Simulation summary

According to r2SCAN, gallium metaphosphate (#9) has an E_hull of 8 meV atom⁻¹, an E_coh per atom of 5.25 eV per atom and a ρ_calc of 3.26 g cm⁻³.

According to r2SCAN, MgAg6Al (#187) has a L* of 93, a CIELAB a* (+ red, − green) of -1, a CIELAB yellow-blue coordinate b* of 9 and a C* (CIELAB color) of 9.

According to r2SCAN+rVV10, TaO2(NO3) (#113) has a magnetization M of 0.00 μ_B/atom.

At the r2SCAN level, Sr2CuO2F2 (#139) shows a minimum copper–oxygen bond distance d_min of 1.92 Å and a minimum strontium–fluorine bond distance d_min of 2.47 Å.

According to PBEsol, BaSrMgB2S6 (#8) (+2% biaxial strain parallel to (100), zero out-of-plane strain) has a calculated bandgap energy of 1.58 eV.

At the r2SCAN level, LaLuNi2Al4 (Amm2) shows a density of states at the Fermi level of 0.48 per eV per atom.

At the r2SCAN level, CaMgPd6 (#123) shows an unscreened intraband plasma energy of 4.60 eV, a plasmonic quality factor −ε1/ε2 at 633 nm of 0.17, an absorptance averaged over the solar spectrum in the opaque limit of 39 %, a luminous transmittance T_lum for a 10 nm thin film of 28 %, a spectral width of the hyperbolic regime of 0.00 eV and a ⟨ε2^inter⟩ (800–2500 nm) of 36.

According to r2SCAN+rVV10, iron diindium tetraselenide (#121) has a calculated direct gap Eg^dir of 0.44 eV.

According to PET-OMAD-S (machine-learned potential), InGa3P3Bi (R3m) has a stiffness matrix element C44 of 24.51 GPa, a VRH Poisson's ratio of 0.310, a longitudinal sound speed in the polycrystalline material of 4.232 km s⁻¹, a S-wave velocity of the polycrystalline material of 2.221 km s⁻¹ and a Debye temperature ΘD from the average sound velocity of 256.4 K.

At the r2SCAN level, Nb4W3Mn (P4/mmm) shows a minimum niobium–manganese bond distance d_min of 2.75 Å and a minimum niobium–tungsten bond distance d_min of 2.77 Å.

At the PBEsol level, Sc4N3 (#221) (remark: without LO-TO splitting) shows a maximum zone-center phonon frequency (no LO-TO splitting) of 501 1/cm.

According to r2SCAN with HSE06 band edges, an O vacancy in Zn2BeO3 (#44) (2b site (0, 0.5, 0.3), under growth conditions most favorable to the defect) (remark: further charges may be stable) has a ΔHf (EF = E_VBM + Eg/2) of 0.76 eV.